| formula | space group | method | cell volume (Z = 4) [Å³] |
|---|---|---|---|
| Lu3InO6 | #36 | r2SCAN meta-GGA | 520.0 |